Simulation summary

[r²SCAN] Ge3O4 (space group No. 55), temp. 300 K: a-axis lattice thermal conductivity of a single 100 nm grain = 4.0 W/mK, b-axis lattice thermal conductivity of a single 100 nm grain = 2.6 W/mK, c-axis lattice thermal conductivity of a single 100 nm grain = 15 W/mK
[r²SCAN] ErSF (space group No. 129), temp. 300 K: a-axis lattice thermal conductivity of a single 100 nm grain = 4.0 W/mK, b-axis lattice thermal conductivity of a single 100 nm grain = 4.0 W/mK, c-axis lattice thermal conductivity of a single 100 nm grain = 2.8 W/mK
[r2SCAN+U] Ni5O6 (space group No. 12), temp. 600 K: a-axis lattice thermal conductivity of a single 100 nm grain = 4.3 W/mK, b-axis lattice thermal conductivity of a single 100 nm grain = 4.5 W/mK, c-axis lattice thermal conductivity of a single 100 nm grain = 3.9 W/mK
[r²SCAN] HfPN3 (space group No. 15), temp. 300 K: a-axis lattice thermal conductivity of a single 100 nm grain = 3.8 W/mK, b-axis lattice thermal conductivity of a single 100 nm grain = 3.5 W/mK, c-axis lattice thermal conductivity of a single 100 nm grain = 8.1 W/mK
[r2SCAN+rVV10] Ba6Te3SeS2 (space group No. 12), temp. 300 K: a-axis lattice thermal conductivity of a single 100 nm grain = 2.2 W/mK, b-axis lattice thermal conductivity of a single 100 nm grain = 2.1 W/mK, c-axis lattice thermal conductivity of a single 100 nm grain = 2.5 W/mK
[r²SCAN] Al4SnS7 (space group Pmn21), at 300 K: a-axis lattice thermal conductivity of a single 100 nm grain = 1.5 W/mK, b-axis lattice thermal conductivity of a single 100 nm grain = 1.9 W/mK, c-axis lattice thermal conductivity of a single 100 nm grain = 2.7 W/mK
[r2SCAN+rVV10] Cs2Rb2ZnAs2 (space group No. 166), temp. 300 K: a-axis lattice thermal conductivity of a single 100 nm grain = 0.63 W/mK, b-axis lattice thermal conductivity of a single 100 nm grain = 0.63 W/mK, c-axis lattice thermal conductivity of a single 100 nm grain = 0.46 W/mK
[r²SCAN] B2CS (space group No. 122), temp. 600 K: a-axis lattice thermal conductivity of a single 100 nm grain = 34 W/mK, b-axis lattice thermal conductivity of a single 100 nm grain = 34 W/mK, c-axis lattice thermal conductivity of a single 100 nm grain = 33 W/mK
[r2SCAN+rVV10] CsMnAs (space group P4/nmm), at 300 K: a-axis lattice thermal conductivity of a single 100 nm grain = 2.8 W/mK, b-axis lattice thermal conductivity of a single 100 nm grain = 2.8 W/mK, c-axis lattice thermal conductivity of a single 100 nm grain = 0.91 W/mK
[r²SCAN] KEuPdO3 (space group C2/m), at 300 K: a-axis lattice thermal conductivity of a single 100 nm grain = 2.9 W/mK, b-axis lattice thermal conductivity of a single 100 nm grain = 3.3 W/mK, c-axis lattice thermal conductivity of a single 100 nm grain = 1.0 W/mK
[r²SCAN] Cu3VSe2S2 (space group Cmm2), at 300 K: a-axis lattice thermal conductivity of a single 100 nm grain = 4.0 W/mK, b-axis lattice thermal conductivity of a single 100 nm grain = 4.0 W/mK, c-axis lattice thermal conductivity of a single 100 nm grain = 3.8 W/mK
[r²SCAN] RbCuF3 (space group I4/mcm), at 300 K: a-axis lattice thermal conductivity of a single 100 nm grain = 1.5 W/mK, b-axis lattice thermal conductivity of a single 100 nm grain = 1.5 W/mK, c-axis lattice thermal conductivity of a single 100 nm grain = 3.0 W/mK
[r2SCAN+rVV10] Ga3AsTeSe2 (space group Cm), at 300 K: a-axis lattice thermal conductivity of a single 100 nm grain = 3.4 W/mK, b-axis lattice thermal conductivity of a single 100 nm grain = 6.1 W/mK, c-axis lattice thermal conductivity of a single 100 nm grain = 3.6 W/mK
[r²SCAN] ZnCoON (space group P4/nmm), at 600 K: a-axis lattice thermal conductivity of a single 100 nm grain = 6.8 W/mK, b-axis lattice thermal conductivity of a single 100 nm grain = 6.8 W/mK, c-axis lattice thermal conductivity of a single 100 nm grain = 3.2 W/mK
[r²SCAN] BaNb2O6 (barium metaniobate) (space group No. 12), temp. 300 K: a-axis lattice thermal conductivity of a single 100 nm grain = 2.1 W/mK, b-axis lattice thermal conductivity of a single 100 nm grain = 4.1 W/mK, c-axis lattice thermal conductivity of a single 100 nm grain = 1.6 W/mK
[r²SCAN] CaBi2SnO8 (space group No. 65), temp. 600 K: a-axis lattice thermal conductivity of a single 100 nm grain = 4.2 W/mK, b-axis lattice thermal conductivity of a single 100 nm grain = 3.0 W/mK, c-axis lattice thermal conductivity of a single 100 nm grain = 4.7 W/mK
[r²SCAN] Sr2O(CN2) (space group No. 166), temp. 300 K: a-axis lattice thermal conductivity of a single 100 nm grain = 3.2 W/mK, b-axis lattice thermal conductivity of a single 100 nm grain = 3.2 W/mK, c-axis lattice thermal conductivity of a single 100 nm grain = 3.6 W/mK
[r2SCAN+U] SrNi2V2O8 (space group I41cd), at 600 K: a-axis lattice thermal conductivity of a single 100 nm grain = 1.2 W/mK, b-axis lattice thermal conductivity of a single 100 nm grain = 1.2 W/mK, c-axis lattice thermal conductivity of a single 100 nm grain = 1.6 W/mK
[r2SCAN+U] ZnVSiO5 (space group P-1), at 600 K: a-axis lattice thermal conductivity of a single 100 nm grain = 2.6 W/mK, b-axis lattice thermal conductivity of a single 100 nm grain = 2.3 W/mK, c-axis lattice thermal conductivity of a single 100 nm grain = 2.3 W/mK
[r2SCAN+rVV10] Ta2Te3 (space group No. 12), temp. 600 K (remark: metallic, and in good metals electrons carry most of the heat; by r2SCAN, their part is 3.4 W/(m K) at 300 K; the lattice part leaves out scattering by electrons, so may be too high): a-axis lattice thermal conductivity of a single 100 nm grain = 0.29 W/mK, b-axis lattice thermal conductivity of a single 100 nm grain = 3.0 W/mK, c-axis lattice thermal conductivity of a single 100 nm grain = 1.2 W/mK
[r2SCAN+U] CoAs2O4 (space group P42/m), at 600 K: a-axis lattice thermal conductivity of a single 100 nm grain = 1.8 W/mK, b-axis lattice thermal conductivity of a single 100 nm grain = 1.8 W/mK, c-axis lattice thermal conductivity of a single 100 nm grain = 3.0 W/mK
[r2SCAN+rVV10] Ca2SnTe3 (space group Immm), at 300 K: a-axis lattice thermal conductivity of a single 100 nm grain = 1.8 W/mK, b-axis lattice thermal conductivity of a single 100 nm grain = 3.2 W/mK, c-axis lattice thermal conductivity of a single 100 nm grain = 1.5 W/mK
[r²SCAN] MgBeSn2P4 (space group No. 82), temp. 300 K: a-axis lattice thermal conductivity of a single 100 nm grain = 7.3 W/mK, b-axis lattice thermal conductivity of a single 100 nm grain = 7.3 W/mK, c-axis lattice thermal conductivity of a single 100 nm grain = 6.6 W/mK
[r²SCAN] Sr3P3N7 (space group No. 13), temp. 300 K: a-axis lattice thermal conductivity of a single 100 nm grain = 3.5 W/mK, b-axis lattice thermal conductivity of a single 100 nm grain = 1.8 W/mK, c-axis lattice thermal conductivity of a single 100 nm grain = 4.8 W/mK
[r2SCAN+rVV10] Bi2Te3 (bismuth(III) telluride) (space group No. 164), temp. 300 K: a-axis lattice thermal conductivity of a single 100 nm grain = 1.8 W/mK, b-axis lattice thermal conductivity of a single 100 nm grain = 1.8 W/mK, c-axis lattice thermal conductivity of a single 100 nm grain = 0.37 W/mK
[r²SCAN] Ag2TeO5 (space group No. 9), temp. 300 K: a-axis lattice thermal conductivity of a single 100 nm grain = 1.4 W/mK, b-axis lattice thermal conductivity of a single 100 nm grain = 1.1 W/mK, c-axis lattice thermal conductivity of a single 100 nm grain = 1.4 W/mK
[r²SCAN] triclinic samarium borate, temp. 600 K: a-axis lattice thermal conductivity of a single 100 nm grain = 1.7 W/mK, b-axis lattice thermal conductivity of a single 100 nm grain = 1.7 W/mK, c-axis lattice thermal conductivity of a single 100 nm grain = 1.7 W/mK
[r2SCAN+rVV10] MnAl2Te4 (space group No. 121), temp. 300 K: a-axis lattice thermal conductivity of a single 100 nm grain = 4.7 W/mK, b-axis lattice thermal conductivity of a single 100 nm grain = 4.7 W/mK, c-axis lattice thermal conductivity of a single 100 nm grain = 2.0 W/mK
[r²SCAN] Cu2FeSiSe4 (space group No. 121), temp. 600 K: a-axis lattice thermal conductivity of a single 100 nm grain = 1.7 W/mK, b-axis lattice thermal conductivity of a single 100 nm grain = 1.7 W/mK, c-axis lattice thermal conductivity of a single 100 nm grain = 1.4 W/mK
[r2SCAN+rVV10] Ba3In2As4 (space group No. 15), temp. 600 K: a-axis lattice thermal conductivity of a single 100 nm grain = 0.53 W/mK, b-axis lattice thermal conductivity of a single 100 nm grain = 0.57 W/mK, c-axis lattice thermal conductivity of a single 100 nm grain = 0.45 W/mK
[r²SCAN] SrGaPO (space group No. 186), temp. 300 K: a-axis lattice thermal conductivity of a single 100 nm grain = 7.9 W/mK, b-axis lattice thermal conductivity of a single 100 nm grain = 7.9 W/mK, c-axis lattice thermal conductivity of a single 100 nm grain = 3.6 W/mK
[r2SCAN+rVV10] SrP (space group No. 189), temp. 600 K: a-axis lattice thermal conductivity of a single 100 nm grain = 2.0 W/mK, b-axis lattice thermal conductivity of a single 100 nm grain = 2.0 W/mK, c-axis lattice thermal conductivity of a single 100 nm grain = 2.1 W/mK